Simulation summary

Calculations on orthorhombic CuSrCsF6 (Imma) with DFT-r2SCAN yield a hull distance of 9 meV per atom, a cohesion energy of 4.17 eV per atom and a D_calc of 4.29 g/cm3.
With DFT-r2SCAN, we obtain for orthorhombic RhZnNa2F7 (Imma) a hull distance of 0.0 meV per atom, a cohesion energy of 3.88 eV per atom and a D_calc of 4.13 g/cm3.
With DFT-r2SCAN, we obtain for tetragonal InAgGeS4 (I-4) a hull distance of 0.0 meV per atom, a cohesion energy of 3.50 eV per atom and a D_calc of 4.28 g/cm3.
With DFT-r2SCAN, we obtain for full-Heusler TiFe2Si a hull distance of 0.0 meV per atom, a cohesion energy of 5.20 eV per atom and a D_calc of 6.93 g/cm3.
With DFT-r2SCAN, we obtain for Ba7Hf(BO3)6 (R-3) a hull distance of 0.0 meV per atom, a cohesion energy of 6.50 eV per atom, a D_calc of 5.14 g/cm3 and an energy of formation including the spin-orbit interaction of -3.099 eV per atom.
Calculations on trigonal AlInSrF6 (P312) with DFT-r2SCAN yield a hull distance of 128 meV per atom, a cohesion energy of 4.89 eV per atom and a D_calc of 3.58 g/cm3.
With DFT-r2SCAN, we obtain for monoclinic HgCuSrF6 (C2) a hull distance of 60 meV per atom, a cohesion energy of 3.78 eV per atom, a D_calc of 5.83 g/cm3 and an energy of formation including the spin-orbit interaction of -2.508 eV per atom.
Calculations on triclinic TaTe2Cl6 (P-1) with r²SCAN+rVV10 yield a hull distance of 0.0 meV per atom, a cohesion energy of 3.58 eV per atom, a D_calc of 4.25 g/cm3 and an energy of formation including the spin-orbit interaction of -1.223 eV per atom.
With r²SCAN+rVV10, we obtain for triclinic C12H12O2S (P1) a hull distance of 217 meV per atom, a cohesion energy of 4.90 eV per atom and a D_calc of 1.41 g/cm3.
Experiment gives MnCa2O4 (K2NiF4 type, I4/mmm) a density of 4.067 g/cm³ (powder, 298 K, from measured lattice constants, X-ray density). Calculations on orthorhombic MnCa2O4 (Cmce) with r²SCAN+U yield a hull distance of 0.0 meV per atom and a D_calc of 4.10 g/cm3.
Calculations on orthorhombic NaEuC2O6 (Pmc21) with DFT-r2SCAN yield a hull distance of 0.0 meV per atom, a cohesion energy of 5.68 eV per atom and a D_calc of 4.31 g/cm3.
Calculations on monoclinic C12H12N2O2S2 (P21/c) with r²SCAN+rVV10 yield a hull distance of 327 meV per atom, a cohesion energy of 4.76 eV per atom and a D_calc of 1.58 g/cm3.
Calculations on triclinic NbFeLi4Po2O12 (P1) with DFT-r2SCAN yield a hull distance of 96 meV per atom, a cohesion energy of 4.48 eV per atom, a D_calc of 6.03 g/cm3 and an energy of formation including the spin-orbit interaction of -1.612 eV per atom.
With DFT-r2SCAN, we obtain for trigonal NpPtSrO6 (P-31c) a hull distance of 53 meV per atom, a cohesion energy of 5.55 eV per atom, a D_calc of 7.55 g/cm3 and an energy of formation including the spin-orbit interaction of -2.381 eV per atom.
With DFT-r2SCAN, we obtain for tetragonal GaInLi2S4 (I-4) a hull distance of 2 meV per atom, a cohesion energy of 3.69 eV per atom and a D_calc of 3.17 g/cm3.
Calculations on KHCO2 (Cmcm) with DFT-r2SCAN yield a hull distance of 96 meV per atom, a cohesion energy of 4.67 eV per atom and a D_calc of 2.04 g/cm3.
Calculations on monoclinic HgBiO2Br (P21/m) with r²SCAN+rVV10 yield a hull distance of 16 meV per atom, a cohesion energy of 3.04 eV per atom, a D_calc of 8.48 g/cm3 and an energy of formation including the spin-orbit interaction of -0.854 eV per atom.
Calculations on rhombohedral Sc7CoBr12 (R-3) with r²SCAN+rVV10 yield a hull distance of 0.0 meV per atom, a cohesion energy of 4.30 eV per atom and a D_calc of 4.23 g/cm3.
Calculations on BaMnIn2I6 (R3) with r²SCAN+U+rVV10 yield a hull distance of 105 meV per atom, a D_calc of 4.55 g/cm3 and an energy of formation including the spin-orbit interaction of -0.969 eV per atom.
With r²SCAN+rVV10, we obtain for C4H6O4Zn (P21/c) a hull distance of 104 meV per atom, a cohesion energy of 4.62 eV per atom and a D_calc of 2.05 g/cm3.
Calculations on Li2CeMnS4 (Imma) with DFT-r2SCAN yield a hull distance of 37 meV per atom, a cohesion energy of 4.37 eV per atom and a D_calc of 3.63 g/cm3.
Calculations on monoclinic NH4CmP4O12 (C2/c) with DFT-r2SCAN yield a hull distance of 0.0 meV per atom, a cohesion energy of 5.10 eV per atom, a D_calc of 3.91 g/cm3, a total magnetic moment of 7 μB per formula unit and an energy of formation including the spin-orbit interaction of -2.119 eV per atom.
When CoPS (pyrite-type derivative, tetragonal) is measured, the density is 5.08 g/cm³ (298 K, X-ray density). With DFT-r2SCAN, we obtain for orthorhombic CoPS (Pmn21) a hull distance of 0.0 meV per atom, a cohesion energy of 4.30 eV per atom and a D_calc of 5.02 g/cm3.
Calculations on tetragonal CaLi2SiO4 (I-42m) with DFT-r2SCAN yield a hull distance of 0.0 meV per atom, a cohesion energy of 5.57 eV per atom and a D_calc of 2.97 g/cm3.